Computed values

At the PET-OMAD-S (machine-learned potential) level, Be3MgSe4 [No. 215] shows a Hill-averaged shear modulus GH of 34.84 GPa, a Young's modulus (Voigt–Reuss–Hill average) of 89.04 GPa, a highest Γ-point phonon frequency of the simulation cell of 539.9 cm-1, an E_mix (ref. MgSe and BeSe, both F-43m) of 67.71 meV/atom, a ν (Hill average) of 0.278 and a speed of sound (longitudinal, polycrystalline) of 5.322 km/s. At the r²SCAN level, Pr3Sn5 [Cmcm] shows a density of states at the Fermi level with spin-orbit coupling of 0.63 per eV per atom. At the r²SCAN level, Li3BiS4 [I-42m] shows a lowest ω_opt(Γ) (< 0 if imaginary) of 96.81 cm-1. At the r²SCAN level, Al14ZnAg [No. 38] (remark: metallic, and in good metals electrons carry most of the heat) shows a ratio of bulk to shear moduli (K/G) of 2.63, a longitudinal sound velocity of 6.22 km/s, a transverse sound velocity of 3.12 km/s, an average speed of sound of 3.50 km/s, a Debye characteristic temperature of 414 K and a κph,min of 1.1 W/(m·K). According to r²SCAN, BiCa5PO2 [No. 8] has an optical transition energy (median) of 4.187 eV. According to r²SCAN, In5Ba6N [No. 167] has a number of 5p electrons per barium atom in filled states of 6.0, a Ba 5p-band center vs. EF (occupied states) of -14.12 eV, a number of 5s electrons per indium atom in filled states of 1.4, an In 5s-band center vs. EF (occupied states) of -4.95 eV, a number of 5p electrons per indium atom in filled states of 2.6 and an In 5p-band center vs. EF (occupied states) of -1.50 eV. When BeAl2O4 (Pnma) is measured, the formation enthalpy is -2300.8 kJ/mol (chrysoberyl, 298.15 K). At the revTPSS level, BeAl2O4 [Pnma] shows a formation energy from the elements of -3.0 eV atom⁻¹. At the r²SCAN level, PtSn2VS8 [No. 164] (NSP calculation) (remark: doubtful: it includes the strain energy of another functional's geometry) shows a relative energy vs. FM start of 313.6 meV per V atom. According to r²SCAN, AmLiO2 [No. 62] has a magnetic moment per atom of 1.5 μB per atom. According to r²SCAN, a random solid solution of Cr3Ge0.5Ir0.5 [No. 223] has a formation energy from the elements of 0.0 eV atom⁻¹. At the r2SCAN with spin–orbit coupling level, hexagonal Laves phase Al2Hf (remark: The undoped crystal's own electrons and holes change the coefficient by 10 μV/K or more up to 10²¹ per cm³ at 300 K, up to 10²¹ at 600 K and up to 10²¹ at 900 K, and the second set's often at heavier doping and lower temperature too. Those values, of which some even have their sign reversed, hang on the overlap, and on giving electrons and holes the same relaxation time. HSE06 gives these bands no gap) shows an intrinsic a-axis conductivity per unit relaxation time (σa/τ) at T = 300 K of 67 ×10¹⁸ per Ω m s, an intrinsic a-axis conductivity per unit relaxation time (σa/τ) at T = 600 K of 87 ×10¹⁸ per Ω m s, an intrinsic a-axis conductivity per unit relaxation time (σa/τ) at T = 900 K of 100 ×10¹⁸ per Ω m s, an undoped conductivity σ along lattice vector c divided by scattering time τ at 300 K of 87 ×10¹⁸ per Ω m s, an undoped conductivity σ along lattice vector c divided by scattering time τ at 600 K of 100 ×10¹⁸ per Ω m s and an undoped conductivity σ along lattice vector c divided by scattering time τ at 900 K of 120 ×10¹⁸ per Ω m s. At the MACE-MPA-0 (machine-learned potential) level, Cd4S2SeTe [No. 8] shows a lowest ω_opt(Γ) (< 0 if imaginary) of 34.36 cm-1. According to r²SCAN, Au2CaGe [No. 62] has a distance between the nearest gold and germanium atoms of 2.60 Å and a distance between the nearest calcium and gold atoms of 3.08 Å. According to r²SCAN, Sc3AsO7 [No. 20] has an energy separation between the two highest valence bands of 0.39 eV. According to r²SCAN, Zn3Yb2Ge3 [No. 12] has an average Bader volume per Yb atom of 16.3 Å^3, an average Bader volume per Zn atom of 15.9 Å^3 and an average Bader volume per Ge atom of 24.4 Å^3. At the r²SCAN level, Ti2Pt2InSb [I-42d] (at 600 K) shows a lattice thermal conductivity of 6.5 W/(m·K), a phonon thermal conductivity of the isotopically pure crystal of 6.5 W/(m·K), a κ_lat (grain size 100 nm) of 3.8 W/(m·K), a phonon thermal diffusivity of 3.2 mm²/s, a heat capacity at constant volume (Cv) of 2.06 MJ/(m³ K) and a heat-capacity-weighted anharmonic linewidth (% of frequency) of 1.3.